## Ca2AuP in R3m
r2SCAN meta-GGA results
unit-cell volume (hexagonal axes, 12 atoms): 324.9 Å³

## Sn3Sb2Te3 in #123
DFT (PBE) results
unit-cell volume (8 atoms): 256.2 Å³